DFT results

SrZrO3 (space group Cmcm) was studied in rigid-ion Morse (force field), where its unit-cell volume (Z = 8) equals 563.0 Å³ and its volume per atom equals 14.08 Å³. C10H8AgN2O10V4 (space group P-1) was studied in r2SCAN+rVV10, where its cell volume V equals 764.4 Å³ and its number of atoms in the cell equals 70. Within PET-OMat-S (machine-learned potential), Zn3NCl3 (space group Pm-3m) is found to have a conventional cell volume (7 atoms) of 117.1 Å³. Ti4CO5 (space group C2) was studied in r²SCAN, where its cell volume V (Z = 2) equals 210.6 Å³. EuIrGe3 (space group I4mm) was studied in HSE06+D3, where its unit-cell volume equals 188.8 Å³, its number of atoms in the cell equals 10 and its volume per atom equals 18.88 Å³. Ba3NiO4 (space group Pnnm) was studied in HSE06, where its volume of the conventional unit cell equals 319.8 Å³ and its number of atoms in the cell equals 16. Within optB88-vdW, SiGe (space group Imm2) is found to have a cell volume of 265.1 Å³ and a number of formula units Z of 6. Within r2SCAN+rVV10, TaGaSeCl4 (space group C2) is found to have a volume of the unit cell (Z = 2) of 366.5 Å³. SnC (space group P63mc) was studied in LDA, where its cell volume V equals 124.7 Å³ and its number of atoms in the cell equals 8. Within EAM (force field), Pd5Ag2 (space group C2/c) is found to have a volume of the unit cell (28 atoms) of 429.5 Å³. Within r²SCAN, Li2AgPdF6 (space group P1) is found to have a volume of the unit cell (Z = 1) of 122.4 Å³. In (space group R-3m) was studied in PBE, where its unit-cell volume (hexagonal axes) equals 83.82 Å³ and its number of atoms in the cell equals 3. Within r²SCAN, PaCoGe (space group P63mc) is found to have a unit cell volume (6 atoms) of 106.9 Å³ and a volume per atom of 17.82 Å³. Within MACE-MPA-0 (machine-learned potential), IrPd3Zn4 (space group P4/mmm) is found to have a volume of the conventional unit cell of 114.2 Å³ and a number of formula units Z of 1. Within PBE, Ru (space group Im-3m) is found to have a unit cell volume of 28.39 Å³, a number of atoms in the cell of 2 and a volume per atom of 14.20 Å³. Within MACE-MPA-0 (machine-learned potential), GeSiN2O (space group Cm) is found to have a cell volume of 262.6 Å³, a number of formula units Z of 4 and a volume per atom of 13.13 Å³. AlBSb2 (space group I-42d) was studied in PET-OMat-S (machine-learned potential), where its unit cell volume (32 atoms) equals 813.1 Å³ and its volume per atom equals 25.41 Å³. MgCdGe2As4 (space group I-4) was studied in PET-OMat-S (machine-learned potential), where its conventional cell volume equals 415.2 Å³ and its number of atoms in the cell equals 16. Ni3Sb (space group I4/mmm) was studied in r2SCAN+rVV10, where its conventional cell volume equals 99.38 Å³ and its number of formula units Z equals 2. Cd2Pb2AsP2Sb (space group C2) was studied in r2SCAN+rVV10, where its unit cell volume (16 atoms) equals 471.6 Å³. Sc2O (space group P63mc) was studied in BEEF-vdW, where its volume of the conventional unit cell (6 atoms) equals 94.52 Å³. ScInSb2Se6 (space group R3m) was studied in r2SCAN+rVV10, where its unit cell volume (hexagonal axes) equals 782.6 Å³ and its number of formula units Z equals 3. Dy3Ga5O12 garnet was studied in PBE0, where its cell volume equals 1848 Å³, its number of atoms in the cell equals 160 and its volume per atom equals 11.55 Å³. BaPbSe3 (space group I4/mcm) was studied in PET-MAD-S 1.6 (machine-learned potential), where its volume of the unit cell (Z = 4) equals 673.9 Å³. Within HSE06, ZrV2 (space group P6/mmm) is found to have a unit cell volume of 50.14 Å³ and a number of atoms in the cell of 3. Within PET-OMAD-S (machine-learned potential), NbP (space group I41md) is found to have a unit cell volume of 124.6 Å³ and a number of atoms in the cell of 8. PdCu4As (space group F-43m) was studied in r²SCAN, where its volume of the conventional unit cell (Z = 4) equals 316.2 Å³ and its volume per atom equals 13.18 Å³. Within LAK, Cs6OTe2 (space group Fm-3m) is found to have a volume of the unit cell of 1582 Å³ and a number of atoms in the cell of 36. BaIr2As2 (space group I4/mmm) was studied in PBEsol, where its unit-cell volume equals 208.2 Å³ and its number of formula units Z equals 2. Within r²SCAN, SrCoFeO4 (space group Cc) is found to have a unit-cell volume of 405.2 Å³, a number of atoms in the cell of 28 and a volume per atom of 14.47 Å³. Sr2Se3 (space group P-1) was studied in r²SCAN, where its cell volume (5 atoms) equals 151.0 Å³. B20 CoGe (space group P213) was studied in PBE, where its cell volume (8 atoms) equals 99.92 Å³.